DFT results

When monoclinic W5Ta3C3N5 (Pm) is calculated with TM, the DOS within ~0.4 eV of EF is 0.430 states/eV per atom.
When cubic Ni6Tm3Si2 (Im-3m) is calculated with r2SCAN, the reflectance dip wavelength is 400 nm and the R at the reflectance dip is 42 %.
When tetragonal CuPt5Mg2B2 (P4/mbm) is calculated with r2SCAN, the 450 nm reflectance is 49 %, the 550 nm reflectance is 56 %, the 633 nm reflectance is 58 % and the 650 nm reflectance is 58 %.
We ran r2SCAN on MnSc2S4 (Fd-3m) (at 600 K) and found that its κ_lat is 4.3 W/mK, its lattice thermal conductivity without isotope scattering is 4.3 W/mK, its lattice thermal conductivity of a polycrystal with 100 nm grains is 2.7 W/mK, its phonon thermal diffusivity Dph is 2.3 mm²/s, its volumetric heat capacity at constant volume is 1.89 MJ/(m³ K) and its heat-capacity-weighted phonon–phonon linewidth in per cent of frequency is 3.0.
We ran r2SCAN on rhombohedral Mo3Ta2 (R-3m) and found that its interband part of Im ε(ω) at a photon energy of 0.5 eV is 59, its interband part of Im ε(ω) at a photon energy of 0.75 eV is 37, its interband part of Im ε(ω) at a photon energy of 1 eV is 44, its interband part of Im ε(ω) at a photon energy of 1.25 eV is 47, its interband part of Im ε(ω) at a photon energy of 1.5 eV is 33 and its interband part of Im ε(ω) at a photon energy of 2 eV is 25.
When tetragonal Al8PdHf2 (P4/mmm) is calculated with r2SCAN, the DOS(EF) (with SOC) is 0.35 per eV per atom.
We ran r2SCAN on BaGa(PO4)2 (C2/m) and found that its magnetic moment is 0.08 Bohr magnetons per atom.
We ran r2SCAN with HSE06 band edges on Cl substituting for S (Cl_S) in monoclinic Pt2CuS4 (P2/m) (Wyckoff site 2m, x = 0.25, y = 0, z = 0.76) and found that its number of singly occupied orbitals in the +1 charge state is 0.00 and its number of singly occupied orbitals in the 0 charge state is 1.
We ran r2SCAN+rVV10 on single-layer WS2 on a PtTe electrode and found that its unrelaxed work of adhesion is 0.326 J/m², its interface distance d is 3.41 angstrom, its contact work function is 4.78 eV and its vacuum-level shift ΔE_vac upon sheet adsorption is 0.0707 eV.
We ran r2SCAN on rhombohedral Al3RuHf2 (R-3m) and found that its principal EFG component Vzz at the Hf site is 1.68 ×10²¹ V/m², its asymmetry parameter η of the Hf EFG tensor is 0.00, its unsigned quadrupole coupling constant (QCC) of Hf is 137 MHz, its highest Hf NQR frequency is 29.4 MHz, its principal EFG component Vzz at the Ru site is 4.18 ×10²¹ V/m² and its asymmetry parameter η of the Ru EFG tensor is 0.00.
When rhombohedral Zn4CdSe5 (R3m) is calculated with r2SCAN, the Pugh's ratio B/G is 2.41, the P-wave velocity VP is 4.23 km s⁻¹, the transverse sound velocity is 2.19 km s⁻¹, the average acoustic velocity is 2.45 km s⁻¹, the Debye temperature is 253 K and the minimum lattice contribution to the thermal conductivity is 0.58 W/mK.
We ran LDA on cubic Mo2Ta (Fd-3m) and found that its ν_VRH is 0.409, its longitudinal wave speed cL in a polycrystal is 5.099 km s⁻¹, its transverse acoustic velocity vT in polycrystalline form is 2.005 km s⁻¹ and its elastic Debye temperature θD is 266.4 K.
We ran r2SCAN+U on monoclinic TiCrSr2O6 (C2/m) and found that its elastic tensor component C44 is 104 GPa, its elastic tensor component C55 is 108 GPa, its elastic tensor component C66 is 116 GPa, its elastic tensor component C15 is -19.7 GPa, its elastic tensor component C25 is 7.6 GPa and its elastic tensor component C35 is -1.9 GPa.
When the 121Sb Mössbauer effect in orthorhombic PbRbSb (Pnma) is calculated with r2SCAN+rVV10, the Sb isomer shift relative to InSb is -0.54 mm/s, the Sb quadrupole interaction eQV_zz is 6.19 mm/s, the principal EFG component Vzz at the Sb site is -14.1 ×10²¹ V/m² and the asymmetry parameter η of the Sb EFG tensor is 0.39.
When GdH3 (P63/mmc) is calculated with WC, the magnetic moment is 1.75 Bohr magnetons per atom.
When Tl2ZnBr3Cl (P21/m) is calculated with r2SCAN+rVV10, the NN Zn–Cl separation is 2.26 angstrom, the NN Zn–Br separation is 2.38 angstrom, the NN Tl–Br separation is 3.22 angstrom and the NN Tl–Cl separation is 3.25 angstrom.
We ran r2SCAN+rVV10 on orthorhombic AuGeTe (Pmn21) and found that its formation energy from the elements is -0.02 eV/atom.
When C10H6O4N4 (Fmmm) is calculated with r2SCAN+rVV10, the bulk modulus K is 33 GPa.
We ran r2SCAN+rVV10 on rhombohedral Sb8Se9 (R-3m) and found that its DOS(EF) (with SOC) is 0.04 per eV per atom.
When a film of cubic GaAs(100) on B1 HoN(100) is calculated with r2SCAN+rVV10 with HSE06 band edges (remark: 4f levels left out), the valence-band offset (GaAs minus HoN) is 0.916 eV and the conduction-band offset (GaAs minus HoN) is 1.39 eV.
When C13H8BrNOS (P21) is calculated with r2SCAN+rVV10, the Pugh's ratio B/G is 2.33, the P-wave velocity VP is 3.08 km s⁻¹, the transverse sound velocity is 1.61 km s⁻¹, the average acoustic velocity is 1.80 km s⁻¹, the Debye temperature is 241 K and the minimum lattice contribution to the thermal conductivity is 0.71 W/mK.
When cubic Ir3Cr (Pm-3m) (for T = 300 K) is calculated with r2SCAN, the median mean free path of heat-carrying phonons is 26 nm, the median phonon group velocity (heat-carrying modes) is 2.2 km s⁻¹ and the τ_median of heat-conducting phonons is 14 ps.
When tetragonal Zn8Ni4Sr (I4/mmm) is calculated with r2SCAN (remark: metallic, and in good metals electrons carry most of the heat), the Pugh's ratio B/G is 2.88, the P-wave velocity VP is 4.55 km s⁻¹, the transverse sound velocity is 2.22 km s⁻¹, the average acoustic velocity is 2.49 km s⁻¹, the Debye temperature is 306 K and the minimum lattice contribution to the thermal conductivity is 0.85 W/mK.
When triclinic Ca2O2F2 (P-1) is calculated with r2SCAN+rVV10, the volume is 12.8 Å3/atom.
When monoclinic C14H8Br2 (P21) is calculated with r2SCAN+rVV10, the NN C–H separation is 1.08 angstrom, the NN C–C separation is 1.36 angstrom and the NN C–Br separation is 1.90 angstrom.
When orthorhombic RhNi2Hf3 (Cmmm) is calculated with r2SCAN, the 450 nm reflectance is 39 %, the 550 nm reflectance is 44 %, the 633 nm reflectance is 46 % and the 650 nm reflectance is 49 %.
When orthorhombic MnP2 (Pnnm) is calculated with r2SCAN+rVV10, the formation energy from the elements is -0.43 eV/atom.
When trigonal Zn3Pd2Mg4 (P-3m1) is calculated with r2SCAN, the interband part of Im ε(ω) at a photon energy of 3 eV is 7.3 and the interband part of Im ε(ω) at a photon energy of 5 eV is 4.2.
We ran r2SCAN on cubic ZrHfBa2O6 (Fm-3m) (for T = 300 K) and found that its cubic force at classical thermal amplitudes (% of harmonic) is 14, its percentage share of four-phonon interactions in the scattering of heat-conducting phonons is 22 and its wave-like tunneling share of κL in percent is 8.
When C24H20Cl2N4 (P-1) is calculated with r2SCAN+rVV10, the effective hole mass along a direction 7° from the a axis is 0.97 m_0, the mh* at 8° from [01−1] is 4.3 m_0 and the mh* (27° from b) is 20 m_0.
We ran HSE06+SOC on electrons in Li8SiO6 (P63cm) and found that its peak thermoelectric power factor per relaxation time at 900 K is 17 ×10¹⁰ W/(m K² s).
We ran rMS-RPBEl on tetragonal Sn4AuCo (P4/mmm) and found that its DOS within ~0.2 eV of EF is 0.485 states/eV per atom.